Simulation summary

Ca4ZrO6 in R-3c | r2SCAN meta-GGA | average volume per atom: 14 Å³/atom
Ti₂SrO₅ in C2 | r2SCAN meta-GGA (remark: without LO-TO splitting) | highest optical phonon frequency at Γ: 869 cm-1
MgSeO₃ in Pnma | r2SCAN meta-GGA | vibrational contribution to the free energy at 50 K: 70 meV/atom | vibrational contribution to the free energy at 100 K: 69 meV/atom | vibrational contribution to the free energy at 200 K: 61 meV/atom | vibrational contribution to the free energy at 298 K: 46 meV/atom | vibrational contribution to the free energy at 600 K: -34 meV/atom | vibrational contribution to the free energy at 1000 K: -196 meV/atom
Ba2PbS3 in P-3m1, P3m1 order with 33% unlike pairs | GGA-PBEsol | total energy minus that of the P3̄m1 configuration in which 33% of pairs are unlike: 0.000 meV/atom
GaIn₂N₂As in P3m1 | r2SCAN meta-GGA | average volume per atom: 18 Å³/atom
Zn₅Ag₃ in Cmmm | r2SCAN meta-GGA | second-order elastic constant C11: 105 GPa | second-order elastic constant C12: 103 GPa | second-order elastic constant C13: 101 GPa | second-order elastic constant C22: 123 GPa | second-order elastic constant C23: 87.5 GPa | second-order elastic constant C33: 124 GPa
2H β-CuSCN, As(S) | r2SCAN with HSE06 band edges (remark: further charges may be stable) | ZPL of the conduction-band-to-defect transition (initial charge state 0): 1.92 eV | relaxation energy E_rel (electron capture, initial charge 0): 0.14 eV | free-to-bound emission peak (radiative electron capture, initial q = 0): 1.78 eV | emission FWHM at room temperature for electron capture in charge state 0: 0.20 eV
amorphous Sn₀.₄₁Zn₀.₃₄Ga₀.₂₅O₁.₅₄ | r2SCAN+rVV10 (remark: a learned potential made the glass) | mean Born effective charge of gallium: 3.03 e | mean Born effective charge of oxygen: -2.05 e | mean Born effective charge of tin: 4.00 e | mean Born effective charge of zinc: 2.20 e
Bi₂PdNi in P3̄m1 | r2SCAN meta-GGA | electronic DOS at the Fermi energy: 0.57 per eV per atom
GaSc₃O in C2/c | r2SCAN meta-GGA | shear modulus: 45.7 GPa | elastic modulus (E): 117 GPa | ν: 0.28 | mass density: 4.11 g/cm3 | bulk modulus B: 89.3 GPa | universal elastic anisotropy index: 1.6
Mohr's salt ((NH₄)₂Fe(SO₄)₂·6H₂O) | r2SCAN+U+rVV10 | E_VBM − E_VBM(opposite spin): 1.40 eV | spin splitting between the conduction band edges: 0.03 eV
NbCoSe₄ in Pmn2₁ | r2SCAN+rVV10 | mean atoms-in-molecules (AIM) charge on Co: 0.45 e | mean atoms-in-molecules (AIM) charge on Nb: 1.67 e | mean atoms-in-molecules (AIM) charge on Se: -0.53 e
InAs₁₋ₓSbₓ (x = 0.125)/In₀.₃₁₂₅Ga₀.₆₈₇₅As₀.₁₈₇₅Sb₀.₈₁₂₅ heterostructure, (001) orientation, at the in-plane lattice constant of InAs | HSE06+SOC | conduction band offset of In₀.₃₁₂₅Ga₀.₆₈₇₅As₀.₁₈₇₅Sb₀.₈₁₂₅ with respect to InAs₀.₈₇₅Sb₀.₁₂₅: 0.591 eV | valence band offset of InAs₀.₈₇₅Sb₀.₁₂₅ with respect to In₀.₃₁₂₅Ga₀.₆₈₇₅As₀.₁₈₇₅Sb₀.₈₁₂₅: -0.426 eV | theoretical energy gap of InAs₀.₈₇₅Sb₀.₁₂₅: 0.136 eV | theoretical energy gap of In₀.₃₁₂₅Ga₀.₆₈₇₅As₀.₁₈₇₅Sb₀.₈₁₂₅: 0.301 eV
Ca5Pt2Ge in I4/mcm | r2SCAN meta-GGA | absorption cross section per particle volume (C_abs/V) for a small sphere immersed in water, 400 to 700 nm: 24 μm²/μm³ | absorption cross section per particle volume (C_abs/V) for a small sphere immersed in water, 700 to 1350 nm: 7.9 μm²/μm³
Te₂Se, 2D sheet | HSE06+D3 (remark: doubtful) | valence band maximum below the vacuum level: 5.9 eV
Ga4NAs2Sb in I-42m | r2SCAN meta-GGA | lowest zone-center optical phonon frequency (negative if imaginary): 85.28 cm-1
NpSr₂S₄ in Pbam | r2SCAN+rVV10 | size of the spin moment per neptunium atom with spin-orbit interaction included: 2.77 Bohr magnetons | total spin moment M_spin with spin–orbit coupling (SOC): 2.87 μB per formula unit
HfY₄N₅ in I4/m | r2SCAN meta-GGA | near-Fermi-level density of states (DOS, window half-width ≈ 0.2 eV): 0.136 states/eV per atom
WCoSmNaO₆ in P2₁ | r2SCAN+U | minimum W–O interatomic distance: 1.81 Å | minimum Co–O interatomic distance: 2.07 Å | minimum Sm–O interatomic distance: 2.32 Å | minimum Na–O interatomic distance: 2.33 Å
PdGe in P2₁3, at 15 GPa | HSE12s (remark: without LO-TO splitting) | highest optical phonon frequency at Γ: 223 cm-1
Ti₅Ba₂O₉ in P4/mmm | PBEsol+DMFT at 600 K | proportion of states on the magnetic ions at the poorer edge of the DMFT band gap, defined as 0 if the gap is absent or set by a broad band: 0.00 %
IrMgNa₂O₄ in P2/m | HSE06 hybrid DFT | theoretical direct gap Eg^dir: 1.27 eV
Nb8Fe7IrSb8 in F-43m, double counting: fixed, bands: r2scan, kelvin: 600 | r2SCAN+DMFT at 600 K with a fixed double counting, paramagnetic | charge gap of the paramagnetic DMFT solution: 0.0 eV | mass enhancement m*/m from DFT+DMFT: 1.11 | largest long-lived local moment along one axis in paramagnetic DMFT: 0.09 Bohr magnetons
Ni₅CoFe₄Mn₂ in Pmm2, -1% uniaxial strain along [010] | PET-OMat-S (machine-learned potential) | average volume per atom: 11 Å³/atom
C₁₆H₂₀CoO₁₀ in P1̄ | r2SCAN+rVV10 | effective density of states at the valence band edge at room temperature: 6.3e+20 cm⁻³ | energy separation to the next valence band of the same spin: 0.01 eV | energy offset to the valence-band maximum of the other spin channel: 0.40 eV
Fe₂SrO₅ in Pmc2₁ | r2SCAN+U | mass density: 4.04 g/cm3 | energy above the convex hull of competing phases: 276 meV/atom | N(EF): 0.19 per eV per atom
CdCa₃S₄ in Pmmm | HSE06 hybrid DFT | E_f: -1.9 eV/atom
Lu3ScO6 in R-3, interstitial H, in the growth that favours it most | r2SCAN with HSE06 band edges | defect formation enthalpy with the Fermi energy at midgap: 1.35 eV
PbNa₄F₆ in Cmcm | r2SCAN meta-GGA | E above hull: 30 meV/atom | energy of cohesion: 3.94 eV/atom | mass density: 4.63 g/cm3 | energy of formation including the spin-orbit interaction: -2.780 eV/atom
C₅H₄NBr₃ in C2/m | r2SCAN+rVV10 shifted to the HSE06 gap | direct optical absorption onset E_onset at 1 μm⁻¹: 3.33 eV | theoretical optical absorption onset relative to Eg: 0.13 eV | direct optical absorption onset E_onset at 10 μm⁻¹: 3.77 eV | direct-transition absorption coefficient α(589 nm): 0.00 per μm | ideal solar conversion efficiency of a 0.5 micron thick PV cell without phonon-assisted absorption: 2.0 %
GaScN₂ in P2/m | r2SCAN+D3(BJ)-ATM | orientationally averaged electronic relative permittivity εr,∞: 8.311 | long-wavelength refractive index n∞ averaged over polarisation directions: 2.883
In₄AgAu(101) surface in P4/mmm, 15.1 Å film | r2SCAN meta-GGA | surface formation energy: 0.6 J m⁻²